Simulation summary

At the DFT-HSE06 level, Sr3SnS in Pm-3m shows a unit cell volume (Z = 1) of 179.6 Å³.

According to DFT-PBEsol, monoclinic Zn$_3$HgTeSe$_3$ in Pm has a unit cell volume of 201.1 Å³ and a number of formula units Z of 1.

At the DFT-r2SCAN level, Hf3Nb2AlSn3 in P63/mcm shows a unit cell volume (18 atoms) of 356.8 Å³.

At the DFT-r2SCAN level, cubic Sc-Cu-Zn-Al compound ScCuZnAl in F$\bar{4}$3m shows a unit cell volume (Z = 4) of 243.9 Å³.

According to PET-MAD-S 1.6 (machine-learned potential), Zr3Ru3V2Si in P-6 has a unit cell volume (9 atoms) of 148.7 Å³.

At the DFT-r2SCAN level, tetragonal HfGe$_2$O$_6$ in P4$_2$/mnm shows a unit cell volume (Z = 2) of 187.0 Å³ and a volume per atom of 10.39 Å³.

According to DFT-HSE06, GaY3N4 in Imm2 has a unit cell volume (Z = 2) of 252.4 Å³ and a volume per atom of 15.78 Å³.

At the DFT-PBEsol level, tetragonal barium zirconium titanium oxide Ba$_2$ZrTiO$_6$ in P4/mmm shows a unit cell volume of 136.2 Å³ and a number of formula units Z of 1.

According to DFT-PBEsol, orthorhombic Ru-Co compound Ru$_3$Co in Pmm2 has a unit cell volume (4 atoms) of 50.29 Å³ and a volume per atom of 12.57 Å³.

According to rev-vdW-DF2, monoclinic SrHI$_3$O$_9$ in P2$_1$/c has a unit cell volume (Z = 4) of 823.2 Å³.

At the PET-OMAD-S (machine-learned potential) level, rhombohedral Ge$_3$C in R3m shows a unit cell volume (hexagonal axes, Z = 3) of 202.8 Å³ and a volume per atom of 16.90 Å³.

At the CHGNet 0.3.0 (machine-learned potential) level, trigonal gallium indium nitride Ga$_2$InN$_3$ in P$\bar{3}$m1 shows a unit cell volume of 65.07 Å³, a number of atoms in the cell of 6 and a volume per atom of 10.84 Å³.